Calculations on ZnCaSe2 (P3m1, no. 156) with GGA-PBEsol yield a frequency of the lowest Γ-point optical mode (negative values denote imaginary frequencies) of 32.74 cm^-1, a mean electronic dielectric constant ε_∞ of 5.873 and a direction-averaged n(0) of 2.424.

With PET-OMat-S (machine-learned potential), we obtain for ScInN2 (P-4m2) a frequency of the lowest Γ-point optical mode (negative values denote imaginary frequencies) of 156.4 cm^-1, a κ_l,avg (300 K) of 55.98 W/mK, a phonon thermal conductivity κ_ph in the plane normal to c at room temperature of 64.44 W/mK, a c-axis component of the lattice thermal conductivity tensor at room temperature of 39.05 W/mK and a direction-averaged lattice contribution to the thermal conductivity at room temperature with every element isotopically pure of 56.25 W/mK.

With PET-OMAD-S (machine-learned potential), we obtain for InSc2YN4 (R3m, no. 160) a frequency of the lowest Γ-point optical mode (negative values denote imaginary frequencies) of 102.3 cm^-1.

With GGA-PBE, we obtain for LiCd2P2 (I4/mmm) a frequency of the lowest Γ-point optical mode (negative values denote imaginary frequencies) of -142.6 cm^-1.

With GGA-PBEsol, we obtain for Sn2TiSiO8 (P-1, no. 2) a frequency of the lowest Γ-point optical mode (negative values denote imaginary frequencies) of 66.09 cm^-1.

Calculations on LaCuSe2 (R-3m) with GGA-PBEsol yield a frequency of the lowest Γ-point optical mode (negative values denote imaginary frequencies) of 50.46 cm^-1.

With LDA, we obtain for AlCuTi (I4mm, no. 107) a frequency of the lowest Γ-point optical mode (negative values denote imaginary frequencies) of 191.1 cm^-1.

Calculations on palladium ditelluride (PdTe2) (P-3m1, no. 164) (-2% uniaxial deformation along [1-100]) with GGA-PBEsol yield a frequency of the lowest Γ-point optical mode (negative values denote imaginary frequencies) of 75.18 cm^-1.

Calculations on Cu2TaTi (Pmmm, no. 47) with r²SCAN yield a frequency of the lowest Γ-point optical mode (negative values denote imaginary frequencies) of 115.6 cm^-1.

With SevenNet-0 (machine-learned potential), we obtain for B5AlSb6 (Cm, no. 8) a frequency of the lowest Γ-point optical mode (negative values denote imaginary frequencies) of 60.78 cm^-1.

Calculations on NiAs-type nickel bismuthide with GGA-PBE yield a frequency of the lowest Γ-point optical mode (negative values denote imaginary frequencies) of 89.32 cm^-1.

Calculations on K3IO (Pm-3m, no. 221) with GGA-PBEsol yield a frequency of the lowest Γ-point optical mode (negative values denote imaginary frequencies) of 67.53 cm^-1, a κ_l,avg (300 K) of 0.721 W/mK and a direction-averaged lattice contribution to the thermal conductivity at room temperature with every element isotopically pure of 0.722 W/mK.